Compound, Space group, Functional, Result
trigonal Pb2HgSTe2, P-3m1, r²SCAN, cell volume V (Z = 1) 179.1 Å³
orthorhombic Pd2Cu7Sn3, Imm2, MACE-MPA-0 (machine-learned potential), cell volume V (Z = 2) 355.6 Å³
cubic Be4Se3S, P-43m, GGA-PBE, cell volume V 133.1 Å³; number of atoms in the cell 8
CoAl3, P-6m2, MEAM (force field), cell volume V (Z = 1) 59.34 Å³
GeRu2O5, P-1, r²SCAN, cell volume V 358.1 Å³; number of formula units Z 4
monoclinic HfTi3O8, P2/c, HSE, cell volume V 255.6 Å³; number of formula units Z 2
orthorhombic Zr2PdSi2, Immm, GGA-PBEsol, cell volume V (Z = 2) 166.4 Å³
FeCo2Ga, Fm-3m, r²SCAN, cell volume V 182.1 Å³; number of atoms in the cell 16